[r²SCAN] BaIr3Zn2 (space group P6/mmm): ε2^inter(0.5 eV) = 46, ε2^inter(0.75 eV) = 54, ε2^inter(1 eV) = 53, ε2^inter(1.25 eV) = 45, ε2^inter(1.5 eV) = 36, ε2^inter(2 eV) = 23